| Formula | Space group | Theory | Remark | Result |
|---|---|---|---|---|
| Ag2HgSe4Sn | I222 | r2SCAN+rVV10 | - | net magnetic moment 0.00 μB per formula unit |
| DyNaSe2 | R-3m | r2SCAN+rVV10 | 4f moments left out | magnetic moment 0.00 μB/formula unit |
| Ru3W | P-6m2 | r2SCAN meta-GGA | - | net moment 0.00 μB/formula unit |
| Cr5N2NiPt2 | I4/mmm | rev-vdW-DF2 | doubtful; another spin order may be lower | magnetic moment 4.35 μB/formula unit |
| Co7K9O16 | P2 | HSE06 hybrid DFT | - | magnetic moment 6.00 μB per formula unit |
| Ca3Cu4N4Sr | Imm2 | r2SCAN meta-GGA | - | magnetic moment per formula unit 0.00 μB |
| Ta3MoO8 | I4/mmm | HISS | another spin order may be lower | net magnetic moment 5.00 μB per formula unit |
| Ag13Ba14Sb13SiZn | P-6 | HSEsol | - | net magnetic moment 0.00 μB per formula unit |
| 1T-zirconium ditelluride | P-3m1 | r2SCAN+D4 | - | net magnetic moment 0.00 μB/formula unit |
| CrMn2O6Sb | R3 | DFT (PBE) | - | total magnetic moment 0.00 μB per formula unit |
| Al2As3In | Cc | r2SCAN+rVV10 | - | total magnetic moment 0.00 μB per formula unit |
| CsNiS3U | Cmcm | r2SCAN+rVV10 | - | magnetic moment 1.00 μB per formula unit |
| SbSe3Si | P21/c | HSE06+D3 | - | net magnetic moment 0.00 μB per formula unit |
| BaRuO3 | Pmn21 | r2SCANh | - | net moment per formula unit 0.00 μB |
| BeLiSb | P63mc | r2SCAN meta-GGA | - | total spin moment 0.00 μB per formula unit |
| Cu8In | P-31m | r2SCAN meta-GGA | - | total magnetic moment 0.00 μB per formula unit |
| Lu3Ir2Hg | P4/mmm | r2SCAN meta-GGA | - | magnetic moment 0.00 μB/formula unit |
| UAl2 | P63/mmc | r2SCAN meta-GGA | - | total magnetic moment per formula unit 0.00 μB |
| K4Np3O12Y | C2/m | r2SCAN+U | - | magnetic moment per formula unit 2.0 μB |
| Ba4Zr3VO12 | P4/mmm | PBE+U | another spin order may be lower | net moment per formula unit 1.0 μB |
| Rb2Cu(H2P2O7)2·2H2O | P-1 | r2SCAN meta-GGA | - | total spin moment per formula unit 1.00 μB |
| Ti3V2O6 | C2/m | r2SCAN meta-GGA | - | total magnetic moment per formula unit 2.00 μB |
| half-Heusler RhSnTi | - | DFT (PBEsol) | - | magnetic moment 0.00 μB/formula unit |
| OSr6Zn2 | P21/c | r2SCAN+rVV10 | - | total spin moment per formula unit 0.00 μB |